Calculated properties

crystal	space group	method	result
Zr4NbMoC2N2	Pmma	r²SCAN	unit cell volume (Z = 2) 272.2 Å³
AlGaP2	Pmmn	PET-OMat-S (machine-learned potential)	cell volume V 134.0 Å³; number of atoms in the cell 8; volume per atom 16.75 Å³
Fe1 H4 N1 O2	I-42d	r²SCAN	unit cell volume 267.2 Å³; number of atoms in the cell 32
Fe1 O4 Sb2	P4<sub>2</sub>/mbc	BLYP	volume of the conventional unit cell (Z = 4) 483.0 Å³; volume per atom 17.25 Å³
Cu1 Ge4 Pt2	R-3m	r²SCAN	unit cell volume (hexagonal axes) 361.6 Å³; number of formula units Z 3; volume per atom 17.22 Å³
K3GaP2	Ibam	r²SCAN	volume of the unit cell 699.8 Å³; number of formula units Z 4
Ta4CuAu2	Cmmm	EAM (force field)	volume of the unit cell 246.9 Å³; number of atoms in the cell 14; volume per atom 17.63 Å³
C<sub>7</sub>H<sub>17</sub>Cl<sub>2</sub>F<sub>3</sub>N<sub>2</sub>O<sub>4</sub>Pt	P-1	r²SCAN+rVV10	unit-cell volume (72 atoms) 685.4 Å³
lithium tetraselenophosphate	I-42m	PET-OMAD-S+D3(BJ) (machine-learned potential)	unit cell volume 339.1 Å³; number of atoms in the cell 16
BaCuSnSb	Cmcm	HSE06	unit cell volume 444.3 Å³; number of atoms in the cell 16
CsGeI3	R3m	r²SCAN+rVV10	unit cell volume (hexagonal axes, Z = 3) 630.3 Å³; volume per atom 42.02 Å³
Hf2 K1 La1 Se6	P4/mmm	PBEsol	unit cell volume 270.4 Å³; number of atoms in the cell 10
Mo2 O12 Y5	C2	r²SCAN+U	cell volume (Z = 2) 502.4 Å³
1T-titanium diselenide	-	PBE+D3(BJ)	volume of the conventional unit cell 61.48 Å³; number of atoms in the cell 3
In4P2BiSb	P-4m2	PBEsol+D3	volume of the unit cell 242.0 Å³; number of formula units Z 1
Hf1 Rh1 Zr1	P4/mmm	r²SCAN	volume of the conventional unit cell (Z = 2) 113.5 Å³
Au1 Cu1 Pt4	P4/mmm	r²SCAN+SOC	cell volume (Z = 1) 90.12 Å³
In5N2P3	R3m	r²SCAN	cell volume (hexagonal axes, Z = 3) 642.4 Å³
Ag1 Au2	P-3m1	r²SCAN	cell volume 52.71 Å³; number of formula units Z 1; volume per atom 17.57 Å³
Ba1 Hf1 Nb1 O6 Sr1	F-43m	SevenNet-l3i5 (machine-learned potential)	cell volume 570.9 Å³; number of formula units Z 4
beta-ferrous sulfate	-	rev-vdW-DF2	cell volume V 284.4 Å³; number of atoms in the cell 24
Cu1 Ga1 Ir1 Pd1	F-43m	r²SCAN	unit cell volume 215.3 Å³; number of formula units Z 4
Ge3 Ir2 Pd1	P4/mmm	PBEsol	volume of the unit cell 87.79 Å³; number of atoms in the cell 6
TiNb3C3	R3m	PBEsol	unit cell volume (hexagonal axes) 252.1 Å³; number of atoms in the cell 21